Al4 Cu1 Ir5 [P4/mmm, No. 123]
functional: r2SCAN
remark: metallic, and in good metals electrons carry most of the heat
electron thermal conductivity ke at 300 K (WF law): 110 W/mK
B/G ratio: 1.89
longitudinal sound velocity vL: 5.50 km s⁻¹
shear wave velocity: 3.06 km s⁻¹
Debye velocity: 3.41 km s⁻¹
θ_Debye: 428 K
minimum phonon thermal conductivity: 1.2 W/mK